Crystal & Symmetry & experiment & Method & Result \\
\hline
LuSF & R-3m, rhombohedral & LuSF (hexagonal β, P63/mmc): density 6.73 g/cm³ (X-ray density) & r²SCAN & rigidity modulus 43.6 GPa; Young's modulus 113 GPa; Poisson coefficient 0.29; mass density 6.84 g cm⁻³; bulk modulus B 90.3 GPa; universal elastic anisotropy (AU) 1.0 \\
Mg3FeO6 (magnesium iron oxide) & P1, triclinic & - & r²SCAN & rigidity modulus 52 GPa; Young's modulus 139 GPa \\
CaBi2O5 & Pbca & - & r²SCAN & rigidity modulus 40.2 GPa; Young's modulus 104 GPa; Poisson coefficient 0.29; mass density 7.27 g cm⁻³; bulk modulus B 80.4 GPa; universal elastic anisotropy (AU) 0.37 \\
Sr2CaP4 & Fdd2 & - & r2SCAN+rVV10 & rigidity modulus 29.7 GPa; Young's modulus 74.2 GPa; Poisson coefficient 0.25; mass density 3.27 g cm⁻³; bulk modulus B 49.1 GPa; universal elastic anisotropy (AU) 0.14 \\
Ag8TiS6 (silver titanium sulfide) & Pna21, orthorhombic & - & r²SCAN & rigidity modulus 8.6 GPa; Young's modulus 24.3 GPa; Poisson coefficient 0.42; mass density 6.06 g cm⁻³; bulk modulus B 51.4 GPa; universal elastic anisotropy (AU) 0.45 \\
Sc5Ti3N8 (scandium titanium nitride) & R-3m, rhombohedral & - & r²SCAN & rigidity modulus 187 GPa; Young's modulus 447 GPa; Poisson coefficient 0.19; mass density 4.73 g cm⁻³; bulk modulus B 243 GPa; universal elastic anisotropy (AU) 0.00 \\
BaPtCuBi2 & P21/m & - & r2SCAN+rVV10 & rigidity modulus 23.7 GPa; Young's modulus 63.8 GPa; Poisson coefficient 0.35; mass density 10.6 g cm⁻³; bulk modulus B 69.4 GPa \\
Y3Sc2Ga3O12 (yttrium scandium gallium oxide) & Ibca, orthorhombic & Y3Sc2Ga3O12 (garnet, Ia-3d): Young's modulus 218 GPa (single crystal, Nd,Cr-doped laser crystal) & r²SCAN & rigidity modulus 77 GPa; Young's modulus 200 GPa \\
Zr2MoIn intermetallic & Fm-3m, cubic & - & r²SCAN & rigidity modulus 37 GPa; Young's modulus 101 GPa \\
La3YIn & Cmcm & - & r²SCAN & rigidity modulus 20.2 GPa; Young's modulus 50.8 GPa; Poisson coefficient 0.26; mass density 6.34 g cm⁻³; bulk modulus B 35.2 GPa; universal elastic anisotropy (AU) 0.61 \\
PdHf7O16 (palladium hafnium oxide) & Cc, monoclinic & - & r²SCAN & rigidity modulus 96 GPa; Young's modulus 239 GPa \\
LaY2ScP4 (lanthanum yttrium scandium phosphide) & P2/m, monoclinic & - & r²SCAN & rigidity modulus 58.2 GPa; Young's modulus 143 GPa; Poisson coefficient 0.23; mass density 4.34 g cm⁻³; bulk modulus B 86.8 GPa; universal elastic anisotropy (AU) 0.38 \\